With HSEsol, we obtain for tetragonal Sc₂FeAl₄Sn₂ [I4/mmm, #139] a volume of the unit cell (Z = 2) of 329.4 Å³ and a volume per atom of 18.30 Å³.
With DFT (PBEsol), we obtain for orthorhombic AlSc₂N₃ [Immm, #71] a volume of the unit cell (12 atoms) of 123.9 Å³ and a volume per atom of 10.32 Å³.
With r2SCAN meta-GGA, we obtain for monoclinic YNb₂O₆ [C2/m, #12] a volume of the unit cell of 244.5 Å³ and a number of formula units Z of 2.
With r2SCAN meta-GGA, we obtain for monoclinic Th₂Co [C2/m, #12] a volume of the unit cell (Z = 4) of 294.2 Å³.